Task: estimate the optB88-vdW result for Sr6Te2S3Se (C2) (remark: doubtful: it includes the strain energy of another functional's geometry).
Answer: formation energy referenced to the C2/m phases of Sr6S5Se and Sr6Te5Se 38.51 meV atom⁻¹